Simulation summary

Ta4AlSiC2 in P-6m2 was studied in r²SCAN, where its maximum ρλ over the transport axes equals 122 ×10⁻¹⁶ Ω m².
Ru$_{3}$Si$_{4}$ in #12 was studied in SevenNet-l3i5 (machine-learned potential), where its minimum optical phonon frequency ω$_{min}$ at the Γ point (imaginary modes negative) equals 66.16 cm^-1.
Ba$_{3}$Mo$_{2}$O$_{5}$Cl$_{2}$ in #139 was studied in HSE, where its net magnetic moment μ equals 0.00 Bohr magnetons per atom.
Zr$_{2}$VPd in #123 was studied in r²SCAN, where its zirconium 4d occupation number per atom equals 3.1, its DOS-weighted average of E − E$_{F}$ over occupied Zr 4d states equals -1.94 eV, its vanadium 3d occupation number per atom equals 3.9, its DOS-weighted average of E − E$_{F}$ over occupied V 3d states equals -1.41 eV, its palladium 4d occupation number per atom equals 9.2 and its DOS-weighted average of E − E$_{F}$ over occupied Pd 4d states equals -3.86 eV.
Hg on Ag's site in AgCuHgSiSe4 in I-4 (in the growth that favours it most) was studied in r2SCAN with HSE06 band edges (remark: further charges may be stable), where its E$_{f}$(q = +1, E$_{F}$ = E$_{VBM}$) equals -0.49 eV and its E$_{f}$(q = 0, E$_{F}$ = E$_{VBM}$) equals 0.35 eV.
Within r²SCAN, CeSbN in #129 is found to have a reflectance dip wavelength of 670 nm and a R$_{min}$ at the reflectivity dip of 48 %.
Within r2SCAN+rVV10, Rb$_{2}$MnP$_{2}$S$_{6}$ in #14 is found to have a rigidity modulus of 11.2 GPa, a modulus of elasticity in tension of 28.6 GPa, a Poisson ratio of 0.28, a density ρ of 2.87 g cm⁻³, an incompressibility K of 20.8 GPa and a Ranganathan–Ostoja-Starzewski anisotropy index of 1.9.
RbCuCl$_{3}$ in #15 was studied in r2SCAN+rVV10 and HSE06, where its strongest infrared line wavenumber equals 240 cm^-1, its integrated molar absorption coefficient of the strongest IR band equals 82.4 km/mol, its total integrated IR intensity equals 438 km/mol and its maximum polar LO phonon wavenumber equals 307 cm^-1.
Y2ScGaO in P4/mmm was studied in r²SCAN, where its reflectance (λ = 450 nm) equals 52 %, its reflectance (λ = 550 nm) equals 58 %, its reflectance (λ = 633 nm) equals 60 % and its reflectance (λ = 650 nm) equals 59 %.
The point defect Sb$_{\mathrm{Ir}}$ in LaIrSiN in #129 (1-in-8 replacement) was studied in r²SCAN, where its cell length a equals 4.013 Å, its lattice parameter c equals 8.349 Å, its avg. dopant–NN distance (4 neighbors) equals 2.587 Å and its change in cell volume per atom equals 1.343 %.
Within r²SCAN, Ta$_{2}$V$_{3}$Ru in #166 is found to have an electric field gradient V$_{zz}$ at Ta of -6.21 ×10²¹ V/m², a (V$_{xx}$ − V$_{yy}$)/V$_{zz}$ at the Ta site of 0.00, a size of the Ta NMR quadrupolar coupling C$_{Q}$ of 476 MHz, a highest ν$_{NQR}$(Ta) of 102 MHz, an electric field gradient V$_{zz}$ at V of 1.20 ×10²¹ V/m² and a (V$_{xx}$ − V$_{yy}$)/V$_{zz}$ at the V site of 0.70.
EuPdTeO$_{6}$ in #149 was studied in r²SCAN, where its europium 5d occupation number per atom equals 0.9, its DOS-weighted average of E − E$_{F}$ over occupied Eu 5d states equals -4.88 eV, its europium 4f occupation number per atom equals 6.5, its DOS-weighted average of E − E$_{F}$ over occupied Eu 4f states equals -0.76 eV, its palladium 4d occupation number per atom equals 8.0 and its DOS-weighted average of E − E$_{F}$ over occupied Pd 4d states equals -4.44 eV.
NiPd$_{3}$Cu$_{2}$ in #123 was studied in r²SCAN, where its bulk modulus B equals 179 GPa.
Within r2SCAN+U, MnInTeO$_{6}$ in #7 is found to have a formation energy from the elements of -1.64 eV/atom.
ordered ScSb$_{0.5}$P$_{0.5}$ in #194 was studied in r²SCAN, where its reflectance (λ = 450 nm) equals 49 %, its reflectance (λ = 550 nm) equals 41 %, its reflectance (λ = 633 nm) equals 39 % and its reflectance (λ = 650 nm) equals 38 %.
Within r2SCAN+rVV10 with HSE06 band edges, a hexagonal Cd (10$\bar{1}$1) contact on cubic AlSb (110) (remark: this method failed a lab check: a barrier's change between two metals on one substrate) is found to have an n-type Schottky barrier height of 1.00 eV and a p-type Schottky barrier height of 0.550 eV.
Within r2SCAN+rVV10, Sr8AuN4 in R-3m is found to have a computed E$_{gap}$ of 0.00 eV.
TiTa in #59 (lattice parameters set to TiMo values) was studied in r²SCAN, where its bulk modulus B equals 204 GPa.
Within r2SCAN+rVV10 shifted to the HSE06 gap, C$_{12}$H$_{13}$F$_{3}$N$_{2}$O$_{4}$ in #4 is found to have a static index of refraction (electronic only) of 1.64, a high-frequency dielectric constant ε$_{∞}$ of 2.70, a refractive index at a wavelength of 589 nm of 1.67, a birefringence in the long-wavelength limit of 0.160, a 589 nm birefringence of 0.177 and an Abbe no. of 36.
Sc$_{5}$Nb in #65 was studied in r²SCAN, where its CIELAB lightness equals 78, its colour parameter a* equals 0.00, its b* coordinate in CIELAB colour space equals 4 and its CIELAB chroma C* equals 4.
Ca$_{5}$Cu$_{2}$In in #140 was studied in r²SCAN (remark: metallic, and in good metals electrons carry most of the heat), where its bulk-to-shear modulus ratio equals 2.07, its speed of longitudinal sound waves equals 4.13 km s⁻¹, its transverse wave speed c$_{T}$ equals 2.24 km s⁻¹, its average sound speed v$_{avg}$ equals 2.50 km s⁻¹, its T$_{Debye}$ equals 243 K and its κ$_{ph}$,min equals 0.51 W/(m·K).
Within r2SCAN+SOC, Lu$_{2}$Br$_{3}$ in #12 is found to have a VB spin splitting of 0.00 meV, a valence-band spin-splitting coefficient α of 0.00 eV Å, an energy separation of the spin-split conduction bands of 0.00 meV and a spin-splitting coefficient α$_{CB}$ of 0.00 eV Å.
Sc$_{2}$Ti$_{2}$O$_{7}$ in #227 was studied in r2SCAN+D4, where its formation energy from the elements equals -3.55 eV/atom.
Within r2SCAN+rVV10, BaLaAgS$_{3}$ in #12 is found to have a bulk-to-shear modulus ratio of 2.11, a speed of longitudinal sound waves of 4.28 km s⁻¹, a transverse wave speed c$_{T}$ of 2.31 km s⁻¹, an average sound speed v$_{avg}$ of 2.57 km s⁻¹, a T$_{Debye}$ of 258 K and a κ$_{ph}$,min of 0.56 W/(m·K).